Computed values

* chalcopyrite-type CuPN<sub>2</sub>, -3.6% uniaxial strain along [001]: LDA+U calculated smallest direct gap 2.702 eV
* magnesium metasilicate (MgSiO<sub>3</sub>) [Ibam], +2.25% shear strain between [001] and [010]: evGW0@r²SCAN calculated smallest direct gap 8.017 eV; vs experiment: unstrained MgSiO3 (enstatite, Pbca): band gap = 8.8 eV (300 K, normal-incidence specular reflectance)
* In<sub>2</sub>AlTeSe<sub>2</sub> [Cm], -3% biaxial strain in the (001) plane, other dimensions held: r²SCAN+D3(BJ) calculated smallest direct gap 1.631 eV
* C<sub>6</sub>N<sub>6</sub>Te<sub>3</sub> [P2<sub>1</sub>/m], on the lattice of C6N6Se3: HSE06+D3(BJ) calculated smallest direct gap 0.905 eV
* ordered Ga<sub>0.5</sub>Al<sub>0.5</sub>N [R-3m]: DD-r²SCANH calculated smallest direct gap 4.763 eV
* (11-20) SrCoO<sub>6</sub>At surface [P312], 5.2 Å film: DFT-HSE06 calculated smallest direct gap 2.412 eV
* SrZnC<sub>2</sub>O<sub>6</sub> [R-3], +1.5% biaxial strain in the (10-10) plane: DD-PBE0 calculated smallest direct gap 8.706 eV
* YHBr<sub>2</sub> [P6<sub>3</sub>/mmc], +2.4% biaxial strain in the (0001) plane: rVV10 calculated smallest direct gap 3.255 eV
* BiGaO<sub>2</sub>S [P4mm]: DFT (LDA) calculated smallest direct gap 2.048 eV
* AlHBrI [P-3m1]: HSE06+D3(BJ) calculated smallest direct gap 2.178 eV
* ZnTl<sub>3</sub>AsSe<sub>4</sub> [P1]: DFT-HSE06 calculated smallest direct gap 0.766 eV
* Ga<sub>2</sub>B<sub>5</sub>N<sub>6</sub>P [R3m], +2% biaxial strain in the (0001) plane, other dimensions held: DFT-r2SCAN calculated smallest direct gap 0.892 eV
* Zn<sub>3</sub>Pb<sub>5</sub>S<sub>8</sub> [Pm]: PBEsol+D3 calculated smallest direct gap 1.428 eV
* SnSi3 [R3m]: B1WC calculated smallest direct gap 1.123 eV
* silicon diselenide (SiSe<sub>2</sub>) [P2<sub>1</sub>/c]: DFT-HSE06 calculated smallest direct gap 3.277 eV
* CsLiHgSe2 [I-4m2]: DFT-PBEsol calculated smallest direct gap 0.877 eV
* cubic aluminum arsenide, +1.5% biaxial strain in the (001) plane, other dimensions held: DFT-HSE06 calculated smallest direct gap 2.578 eV; vs experiment: unstrained AlAs (zincblende, F-43m): smallest direct gap = 3.03 eV (300 K, excitonic gap, photoluminescence)
* Ca<sub>2</sub>LaTaO<sub>6</sub> [R-3], at 10 GPa: DD-RSH-CAM+SOC calculated smallest direct gap 6.881 eV
* Ga<sub>2</sub>AlAs<sub>3</sub> [P3m1], at 4 GPa: DFT (LDA) calculated smallest direct gap 0.958 eV
* RbY<sub>2</sub>InS<sub>4</sub> [P-6m2], +1% biaxial strain in the (11-20) plane: DFT-HSE06 calculated smallest direct gap 3.078 eV
* YLuMg<sub>2</sub>P<sub>2</sub>O<sub>2</sub> [P2/m]: DFT-r2SCAN calculated smallest direct gap 2.339 eV
* GaAlAs2 [P3m1], +1.5% biaxial strain in the (0001) plane, other dimensions held: r²SCAN0 calculated smallest direct gap 2.236 eV
* Tl3IBr2 [Immm]: DFT-r2SCAN calculated smallest direct gap 2.396 eV
* Ba3SrNb2O9 [P63/mmc], +3% biaxial strain in the (0001) plane, other dimensions held: PBE0@PBE calculated smallest direct gap 5.910 eV